Simulation summary

According to r2SCAN, PdRhSbSnSr (space group P4/nmm) has a total DOS at the Fermi energy calculated with SOC of 0.46 per eV per atom.
When KO2Sc (α-NaFeO2 type, R-3m) is measured, the density is 3.46 g/cm³ (powder). According to HSE06, KO2Sc (space group I-42d) has a calculated smallest direct band-gap energy Eg,dir of 5.20 eV, a theoretical density of 2.69 g/cm³ and a formation energy ΔEcp relative to the most competing phases of 67 meV per atom.